First-principles data

When ordered Ba0.125Sr0.875 in P-6m2, hexagonal is calculated with DFT (r2SCAN), the cell volume V is 464.8 Å³ and the number of atoms in the cell is 8. We ran DFT (r2SCAN) on MnNiRhAl2 in I4mm, tetragonal and found that its cell volume V (Z = 2) is 130.0 Å³ and its volume per atom is 13.00 Å³.